DFT results

trigonal TlNiSbCl6 (space group No. 149) was studied in HSE06, where its computed minimum direct band gap equals 3.29 eV and its computed E_g^SOC equals 3.09 eV.
tetragonal Hf2Ti2N3 (space group No. 139) was studied in MACE-MPA-0 (machine-learned potential), where its elastic stiffness coefficient c44 equals 125.9 GPa, its Poisson's ratio (Voigt–Reuss–Hill average) equals 0.255, its polycrystalline longitudinal elastic wave velocity v_l equals 6.504 km/s, its transverse wave speed c_T in a polycrystalline solid equals 3.732 km/s and its θ_D from elastic constants equals 535.6 K.
Within r²SCAN, a V(Mn)^0 center in tetragonal Sr4CaMn2O6S2 (space group No. 115) (manganese-rich environment) is found to have an E_f (unrelaxed) of 6.91 eV and a net magnetic moment change Δμ of -7 Bohr magnetons.
Within PET-MAD-S 1.6+D3(BJ) (machine-learned potential), monoclinic C6FI2N3O6 (space group No. 5) is found to have a V/N of 16.3 Å3/atom.